DFT results

formula, method, remark, result
AlGaAs2(001) [zincblende (100)]/PrN(100), r²SCAN+rVV10, -, work of separation 1.15 J/m2; minimum atom–atom distance between film and substrate 1.94 angstrom; interface dipole barrier 2.17 eV
P-6m2 WN(0001) on Pm-3m TaIr3(111), r²SCAN+rVV10, -, work of separation 7.31 J/m2; minimum atom–atom distance between film and substrate 2.66 angstrom; contact potential 0.01 eV
Pt(111)/YPO4(110), r²SCAN+rVV10, this method failed a lab check: work of separation, work of separation 0.791 J/m2
P42/mnm TaO2(110) on Pm-3m LuMg(110), r²SCAN+rVV10, -, work of separation 2.59 J/m2; minimum atom–atom distance between film and substrate 2.01 angstrom; contact potential 0.46 eV
FeCo(110)/Bi12GeO20(110), r²SCAN+rVV10, this method failed a lab check: work of separation, work of separation 1.82 J/m2
ZnTe(100)/SrTiO3(100), r²SCAN+rVV10, -, work of separation 0.747 J/m2; minimum atom–atom distance between film and substrate 1.92 angstrom; interface dipole barrier 2.66 eV
Fm-3m Pt(111) on I4/mcm Ta2Ni(110), r²SCAN+rVV10, -, work of separation 6.32 J/m2; minimum atom–atom distance between film and substrate 2.58 angstrom; contact potential 1.80 eV
YScO3(001)/CdCN2(11-20), r²SCAN+rVV10, -, work of separation 1.36 J/m2; minimum atom–atom distance between film and substrate 2.08 angstrom; interface dipole barrier 0.71 eV
P63mc CdS(10-10) on P21/m V2O5(001), r²SCAN+rVV10, -, work of separation 0.27 J/m2; minimum atom–atom distance between film and substrate 2.32 angstrom; interface dipole barrier -1.09 eV
"AlF3(01-12)/BaTiF6(01-12), lattice match 2", r²SCAN+rVV10, -, work of separation 0.893 J/m2; minimum atom–atom distance between film and substrate 1.74 angstrom; interface dipole barrier 2.33 eV
I-42d CuAlSe2(101) on Fm-3m NaBr(110), r²SCAN+rVV10, -, work of separation 0.498 J/m2; minimum atom–atom distance between film and substrate 2.48 angstrom; interface dipole barrier 2.00 eV
"cubic CuI(110)/GeS(100), lattice match 2", r²SCAN+rVV10, -, work of separation 0.262 J/m2; minimum atom–atom distance between film and substrate 2.31 angstrom; interface dipole barrier 1.20 eV
tetragonal PbTiO3(100)/monoclinic Al2O3(100), r²SCAN+rVV10, -, work of separation 2.03 J/m2; minimum atom–atom distance between film and substrate 1.94 angstrom; interface dipole barrier -0.65 eV
CaI2(0001)/AlAs(110), r²SCAN+rVV10, -, work of separation 0.18 J/m2; minimum atom–atom distance between film and substrate 3.89 angstrom; interface dipole barrier -0.21 eV
Nd2O2S(0001)/SrO2(001), r²SCAN+rVV10, -, work of separation 0.87 J/m2; minimum atom–atom distance between film and substrate 2.53 angstrom; interface dipole barrier 0.39 eV
ThN(110)/Zn2SnO4(100) [spinel (110)], r²SCAN+rVV10, this method failed a lab check: work of separation, work of separation 4.15 J/m2
hexagonal Si3N4(10-10)/AlF3(11-20), r²SCAN+rVV10, -, work of separation 1.15 J/m2; minimum atom–atom distance between film and substrate 1.71 angstrom; interface dipole barrier -2.58 eV
Ta2Te3(20-1)/tetragonal HfO2(100), r²SCAN+rVV10, this method failed a lab check: work of separation, work of separation 0.42 J/m2
Zr2InN(0001)/PrH2(111), r²SCAN+rVV10, -, work of separation 2.16 J/m2; minimum atom–atom distance between film and substrate 2.12 angstrom; contact potential 1.78 eV
CuGaSe2(101)/CuInSe2(101), r²SCAN+rVV10, -, work of separation 1.17 J/m2; minimum atom–atom distance between film and substrate 2.42 angstrom; interface dipole barrier -0.120 eV
Zr5Al3C(10-11)/Se(10-10), r²SCAN+rVV10, this method failed a lab check: work of separation, work of separation 3.54 J/m2
Bi4Ge3O12(110)/YAlO3(100), r²SCAN+rVV10, -, work of separation 1.47 J/m2; minimum atom–atom distance between film and substrate 1.86 angstrom; interface dipole barrier -0.55 eV
Ir(111)/Si2CN4(100), r²SCAN+rVV10, this method failed a lab check: work of separation, work of separation 2.04 J/m2
Si2N2O(110)/Ca3BN3(110), r²SCAN+rVV10, -, work of separation 2.04 J/m2; minimum atom–atom distance between film and substrate 1.72 angstrom; interface dipole barrier 2.28 eV
Rh(111)/GeO2(101) (rutile structure) interface, r²SCAN+rVV10, this method failed a lab check: a work of adhesion's change between two substrates, "work of separation 1.73 J/m2; min(W_sep, 2γ_metal) 1.73 J/m2; contact angle 111 deg"
"SrSb2O6(11-20)/rhombohedral Al2O3(01-12), lattice match 2", r²SCAN+rVV10, -, work of separation 1.60 J/m2; minimum atom–atom distance between film and substrate 1.80 angstrom; interface dipole barrier 0.375 eV
MoB2(10-14)/Ca4P2O(101), r²SCAN+rVV10, this method failed a lab check: work of separation, work of separation 1.92 J/m2
Hf(10-10)/HfN(100), r²SCAN+rVV10, -, work of separation 3.34 J/m2; minimum atom–atom distance between film and substrate 2.35 angstrom; contact potential 1.61 eV
ThCl4(001)/PdSe(001), r²SCAN+rVV10, -, work of separation 0.48 J/m2; minimum atom–atom distance between film and substrate 2.41 angstrom; interface dipole barrier 0.18 eV
Fm-3m YN(100) on P-4m2 Si3Ge(110) [diamond structure (100)], r²SCAN+rVV10, -, work of separation 1.68 J/m2; minimum atom–atom distance between film and substrate 1.80 angstrom; interface dipole barrier -2.08 eV
Ta2C(0001)/AgGaSe2(103), r²SCAN+rVV10, this method failed a lab check: work of separation, work of separation 2.73 J/m2
P63/mmc NiAs(10-10) on I-42d AgAlS2(101), r²SCAN+rVV10, this method failed a lab check: work of separation, work of separation 0.83 J/m2